First-principles data

Task: estimate the r2SCAN result for Na₃Bi₂ScO₆ (C2/m).
Answer: effective mass of holes in the b direction 0.83 m₀ and a-axis hole mass mh,a 0.88 m₀

Q: What does r2SCAN give for CsIrZnH6 (P312)?
A: The mh (∥ ab) is 1.2 m₀ and the mh* along c is 3.3 m₀.

Task: estimate the r2SCAN result for PbBi₂MgO₆ (R3).
Answer: mh (∥ ab) 4.4 m₀ and mh* along c 2.7 m₀

Task: estimate the r2SCAN+rVV10 result for RbMg₂In₂Cl₇ (C2/m).
Answer: effective mass of holes in the b direction 1.0 m₀ and a-axis hole mass mh,a 1.5 m₀

Task: estimate the r2SCAN result for Ba₃La₂(CO₃)₅F₂ (C2/m).
Answer: effective mass of holes in the b direction 1.4 m₀ and a-axis hole mass mh,a 2.6 m₀

Task: estimate the r2SCAN+rVV10 result for C₂H₆TeI₂ (C2/c).
Answer: hole effective mass at 4° from [101] 0.15 m₀, hole effective mass at 4° from [101̄] 6.1 m₀ and effective mass of holes in the b direction 30 m₀

Q: What does r2SCAN+rVV10 give for TmBr2F (Immm)?
A: The effective mass of holes in the b direction is 1.1 m₀, the a-axis hole mass mh,a is 3.3 m₀ and the mh* along c is 3.7 m₀.

Task: estimate the r2SCAN+U result for MnSn(BO₃)₂ (R3̄).
Answer: mh (∥ ab) 6.6 m₀ and mh* along c 6.1 m₀

Task: estimate the r2SCAN result for monoclinic double perovskite Sr₂InNbO₆.
Answer: hole mass 12° off the bc-plane normal 2.7 m₀, mh at 12° to [001] 3.0 m₀ and effective mass of holes in the b direction 3.2 m₀

Q: What does r2SCAN+rVV10 give for Rb4La3UTe8 (R-3m)?
A: The mh (∥ ab) is 13 m₀.

Q: What does r2SCAN give for Cs2KAsO4 (P21/m)?
A: The effective mass of holes along c* is 9.8 m₀, the effective mass of holes in the b direction is 22 m₀ and the a-axis hole mass mh,a is 47 m₀.

Task: estimate the r2SCAN result for AcTc₂O₈I (P3̄m1).
Answer: mh (∥ ab) 23 m₀

Q: What does r2SCAN+rVV10 give for Ra₂Ca₂Bi₂S (I4/mmm)?
A: The mh (∥ ab) is 0.24 m₀ and the mh* along c is 1.4 m₀.

Task: estimate the r2SCAN+U result for NiCoGeO₄ (Imma).
Answer: a-axis hole mass mh,a 5.1 m₀, mh* along c 5.9 m₀ and effective mass of holes in the b direction 15 m₀

Q: What does r2SCAN give for Li₃NdBi₂S₆ (C2/m)?
A: The hole eff. mass (11° from a) is 0.26 m₀, the hole effective mass at 11 degrees from the direction perpendicular to the ab plane is 0.92 m₀ and the effective mass of holes in the b direction is 1.3 m₀.

Task: estimate the r2SCAN result for SrCuSF (P4/nmm).
Answer: mh (∥ ab) 0.92 m₀

Task: estimate the r2SCAN+U+rVV10 result for Ti₂IBrCl₂ (Pmn2₁).
Answer: effective mass of holes in the b direction 6.2 m₀ and a-axis hole mass mh,a 9.2 m₀

Task: estimate the r2SCAN result for Ac₂O₃ (P3̄m1).
Answer: mh (∥ ab) 2.3 m₀ and mh* along c 1.4 m₀

Q: What does r2SCAN give for Ce2O(AsO4)2 (Cmce)?
A: The effective mass of holes in the b direction is 4.2 m₀, the a-axis hole mass mh,a is 8.6 m₀ and the mh* along c is 17 m₀.

Task: estimate the r2SCAN+rVV10 result for kingite (Al₃(PO₄)₂F₃·7H₂O).
Answer: [101̄] hole mass 6.3 m₀

Task: estimate the r2SCAN result for HfO₂ (Pbca).
Answer: a-axis hole mass mh,a 1.6 m₀, effective mass of holes in the b direction 2.6 m₀ and mh* along c 28 m₀

Q: What does r2SCAN give for ScAlO₃ perovskite (Pnma)?
A: The effective mass of holes in the b direction is 0.73 m₀, the a-axis hole mass mh,a is 3.6 m₀ and the mh* along c is 4.5 m₀.

Task: estimate the r2SCAN result for olivine-type Mn₂SiSe₄.
Answer: effective mass of holes in the b direction 0.37 m₀ and mh* along c 1.2 m₀

Q: What does r2SCAN give for K₄P₂O₇ (P6₃/mmc)?
A: The mh (∥ ab) is 2.5 m₀.